Simulation summary

Formula; Space group; Theory; Result
Mg₂NiRh₂PdZn₂; P-4m2, tetragonal; r2SCAN; "V_zz at the Zn nucleus -0.31 ×10²¹ V/m²; asymmetry parameter of the electric field gradient at Zn 0.86; absolute value of the nuclear quadrupole coupling constant of zinc 0.908 MHz; highest zero-field quadrupole resonance frequency of the Zn nuclei 0.246 MHz"
TlMnAs3S6; P31c; r2SCAN; "E_hull 4 meV per atom; cohesive energy per atom 3.27 eV/atom; ρ_calc 4.14 g/cm^3; formation energy per atom including spin-orbit coupling -0.382 eV/atom"